Computed values

r2SCAN+rVV10 run on Tl2CeCu2Se4 (C2/m) finished: energy above the convex hull = 0.0 meV per atom, cohesive energy = 4.01 eV atom⁻¹, calculated density = 7.41 g/cm³, ΔEf with SOC = -0.856 eV atom⁻¹
r2SCAN meta-GGA run on K2MgSnO4 (I-4) finished: E_form = -2.03 eV atom⁻¹